DFT results

Within anisotropic Eliashberg theory in r²SCAN, Sc<sub>2</sub>Ni<sub>2</sub>Zn (Immm, no. 71) is found to have a superconducting temperature by anisotropic Eliashberg theory in r2SCAN, with any correction for spin-orbit coupling of 0.0 K.